Calculated properties

Al8Ge7SiO28 (#1) | HSE06 | volume of the conventional unit cell: 502.0 Å³ | number of formula units Z: 1
GeB2Se5 (#15) | r2SCAN+rVV10 | unit cell volume (Z = 4): 807.4 Å³ | volume per atom: 25.23 Å³
half-Heusler BiPdDy | PET-OMat-S (machine-learned potential) (remark: not the ground state) | unit cell volume: 304.7 Å³ | number of atoms in the cell: 12 | volume per atom: 25.39 Å³
SnGaIr2 (#187) | r2SCAN | unit cell volume: 71.55 Å³ | number of formula units Z: 1
Ag3VS3Se (R3m) | LDA | volume of the conventional unit cell (hexagonal axes): 586.7 Å³ | number of formula units Z: 3
GaSCl (#160) | rev-vdW-DF2 | cell volume (hexagonal axes): 210.6 Å³ | number of formula units Z: 3
NiPtZr2Ge2 (#160) | r2SCAN | unit-cell volume (hexagonal axes, 18 atoms): 327.7 Å³
WGa3Al3O12 (#146) | LDA | unit cell volume (hexagonal axes): 533.7 Å³ | number of formula units Z: 3 | volume per atom: 9.362 Å³
GePo3O8 (Ia-3) | HSE06 | cell volume (96 atoms): 1249 Å³ | volume per atom: 13.01 Å³
Ni2GeSi (#8) | PET-OMat-S (machine-learned potential) | unit cell volume (32 atoms): 412.2 Å³ | volume per atom: 12.88 Å³
ReSSe (R3m) | PBE+D3(BJ) | cell volume V (hexagonal axes, Z = 3): 160.2 Å³
Zn2Co3Nb2 (#166) | PBEsol | volume of the conventional unit cell (hexagonal axes): 287.5 Å³ | number of formula units Z: 3 | volume per atom: 13.69 Å³
zinc blende ZnS (#216) | Stillinger-Weber (force field) | unit cell volume (8 atoms): 158.0 Å³ | volume per atom: 19.75 Å³
IrTh2Cl2 (#164) | HSE06+D3 | cell volume: 134.6 Å³ | number of atoms in the cell: 5 | volume per atom: 26.92 Å³
V5InBC (Imm2) | PBEsol | unit cell volume: 194.6 Å³ | number of atoms in the cell: 16
Au10CaK (#47) | r2SCAN | unit cell volume (12 atoms): 252.2 Å³